Calculated properties

ScCoRhSi2 [I-4m2]
functional: r2SCAN-L
volume of the conventional unit cell (Z = 2): 145.5 Å³
volume per atom: 14.55 Å³

Sc2VO5 [No. 63]
functional: HSE06
cell volume: 390.1 Å³
number of atoms in the cell: 32

Mg2HgSeTe2 [No. 8]
functional: MACE-MPA-0 (machine-learned potential)
unit cell volume (Z = 2): 394.5 Å³

VOs2Al [No. 225]
functional: r2SCAN+rVV10
unit cell volume: 215.1 Å³
number of formula units Z: 4
volume per atom: 13.45 Å³